DFT (LDA) run on tetragonal C5Si2Sn (space group I-4, No. 82) finished: volume of the unit cell (Z = 2) = 161.3 Å³
r2SCANh run on cubic O7TiV2 (space group Pa-3, No. 205) finished: volume of the conventional unit cell = 622.4 Å³, number of formula units Z = 4
DFT (PBEsol) run on zincblende SZn (space group F-43m, No. 216) finished: unit cell volume (Z = 4) = 153.5 Å³
PET-OMat-S (machine-learned potential) run on LaPdCuZn (space group R3m) finished: volume of the unit cell (hexagonal axes) = 244.8 Å³, number of atoms in the cell = 12, volume per atom = 20.40 Å³
DFT (r2SCAN) run on hexagonal B2Co3Pa (space group P6/mmm, No. 191) finished: volume of the conventional unit cell (6 atoms) = 64.74 Å³
r2SCAN0 run on Li2Ta2SeTe3 (space group P3m1) finished: unit cell volume = 168.2 Å³, number of formula units Z = 1, volume per atom = 21.02 Å³
r2SCAN+D3(BJ) run on monoclinic As2C6Cl2S4 (space group P2_1/c, No. 14) finished: volume of the conventional unit cell (Z = 2) = 576.7 Å³
EAM (force field) run on orthorhombic Pb4Pd (space group Ccce, No. 68) finished: volume of the unit cell = 578.5 Å³, number of atoms in the cell = 20